K3SbO in Cm, #8 | r2SCAN+rVV10 | net magnetic moment 0.00 μB per formula unit
NiAs-type MnSb in P63/mmc, #194 | DFT-PBE | magnetic moment 3.15 μB/formula unit
Fe10Bi4As in R-3m, #166 | DFT-PBE (remark: another spin order may be lower) | total spin moment 25.41 μB per formula unit
Zn(NH2)F in I4mm, #107 | DFT-r2SCAN | magnetic moment 0.00 μB/formula unit
Cs2Ag2BeP2 in C2/m, #12 | DFT-HSE06 | total magnetic moment 0.00 μB per formula unit
HfFeS2 in P-31m | AM05+SOC (remark: not the ground state) | total spin moment 2.42 μB per formula unit
NbCoRh in Ima2 | DFT-r2SCAN | magnetic moment 0.00 μB/formula unit
MnMoCS in P-6m2, #187 | DFT-PBE (remark: another spin order may be lower) | net magnetic moment 2.33 μB/formula unit
Mn6NiZnSn in Cm, #8 | DFT-r2SCAN | magnetic moment per formula unit 0.59 μB
GaCl3 in P21/c, #14 | optB86b-vdW | magnetic moment per formula unit 0.00 μB
KBaPb2Hf2TiTaS12 in P1 | DFT-r2SCAN | total magnetization per formula unit 0.00 μB
PdMn3B2 in Fmm2, #42 | r2SCAN+rVV10 (remark: another spin order may be lower) | total magnetic moment per formula unit 9.48 μB